* 36H-SiC: GGA-PBEsol cell volume V 744.1 Å³, number of atoms in the cell 72, volume per atom 10.33 Å³
* ScVC₂ (P6̄m2): r2SCAN meta-GGA cell volume V 42.60 Å³, number of atoms in the cell 4
* Ba₂AuCu (R3m): optB88-vdW cell volume V (hexagonal axes, 12 atoms) 456.8 Å³
* MgAuP (P4/nmm): PET-MAD-S 1.6 (machine-learned potential) cell volume V 108.9 Å³, number of atoms in the cell 6, volume per atom 18.14 Å³
* Ga2InNSb2 (Imm2): HSE06 hybrid DFT cell volume V (12 atoms) 280.8 Å³, volume per atom 23.40 Å³
* YTc2 (Pnnm): r2SCAN meta-GGA cell volume V 443.5 Å³, number of formula units Z 8
* MnAl (Pm3̄m): GGA-PBE cell volume V (2 atoms) 25.93 Å³
* Ca₂Cu₂In (Immm): HSE06 hybrid DFT cell volume V 230.9 Å³, number of atoms in the cell 10
* Mn₂C (P3̄1m): r2SCAN meta-GGA cell volume V (Z = 3) 93.51 Å³, volume per atom 10.39 Å³
* Sr2LaTa3O11 (Immm): r2SCAN meta-GGA cell volume V (34 atoms) 487.6 Å³
* Ca₃ZnAl₃Ge₂ (P6̄2m): r2SCAN meta-GGA cell volume V (9 atoms) 187.2 Å³
* Cd₂PCl (P3m1): r2SCAN meta-GGA (remark: doubtful) cell volume V 112.1 Å³, number of formula units Z 1
* B2 LaIn: HSE06 hybrid DFT cell volume V (Z = 1) 61.70 Å³
* ZrMo3Ga2C2 (P3m1): SevenNet-l3i5 (machine-learned potential) cell volume V 114.7 Å³, number of atoms in the cell 8, volume per atom 14.33 Å³
* Ti₃Pt₂Ni (P2₁/m): r2SCAN meta-GGA (remark: doubtful: it relaxed to a cell whose proportions differ from the given one's by over 8%) cell volume V (12 atoms) 182.8 Å³
* KRh₂As₂ (I4/mmm): r2SCAN meta-GGA cell volume V 214.5 Å³, number of atoms in the cell 10
* RbNa₂Fe₃(P₂O₇)₂Cl (C2/c): r2SCAN+U cell volume V (Z = 4) 1300 Å³, volume per atom 13.00 Å³
* Cs2RuCl6 (I4/mmm): r2SCAN+rVV10 cell volume V 518.8 Å³, number of formula units Z 2
* Eu12Fe6Au (Im-3): PBE+U cell volume V 1159 Å³, number of atoms in the cell 38
* BaAgO₂ (Cmcm): MACE-MPA-0 (machine-learned potential) cell volume V (16 atoms) 301.7 Å³, volume per atom 18.85 Å³
* AgZnVO4 (I-4): DFT-LDA cell volume V 201.6 Å³, number of formula units Z 2
* LaAuPt₂ (Cmcm): r2SCAN meta-GGA cell volume V (Z = 4) 335.7 Å³, volume per atom 20.98 Å³
* 2H-AlN: PBE+D3(BJ) cell volume V (Z = 2) 41.94 Å³, volume per atom 10.49 Å³
* LaGe2TaO6 (P4/mmm): MACE-MPA-0 (machine-learned potential) cell volume V 161.0 Å³, number of atoms in the cell 10
* CrIr3 (P63/mmc): MACE-MPA-0 (machine-learned potential) cell volume V 110.7 Å³, number of atoms in the cell 8
* Bi₂Sn₂O₇ (I4̄2d): SCAN cell volume V (Z = 4) 611.2 Å³, volume per atom 13.89 Å³
* LuBiO₃ (R3c): r2SCAN+D4 cell volume V (hexagonal axes, Z = 6) 451.0 Å³
* Hf₃ZrSe₈ (R3̄m): rev-vdW-DF2 cell volume V (hexagonal axes) 924.0 Å³, number of formula units Z 3
* ZrSe (P63/mmc): DFT-LDA cell volume V 75.56 Å³, number of atoms in the cell 4
* AgInTe₂ (P4̄m2): r2SCAN+rVV10 cell volume V (Z = 1) 133.9 Å³
* Cs₂HfF₆ (P3̄m1): HSE06 hybrid DFT cell volume V 184.9 Å³, number of formula units Z 1
* ZnCdSSe (Cm): rev-vdW-DF2 cell volume V 395.6 Å³, number of atoms in the cell 16, volume per atom 24.72 Å³